Calculated properties

| compound | space group | case | method | defect formation energy with EF halfway between the VBM and CBM [eV] |
|---|---|---|---|---|
| Ag2Al2Se3S | C2 | Ce on Ag's site, in the growth that favours it most | r2SCAN with HSE06 band edges | 2.32 |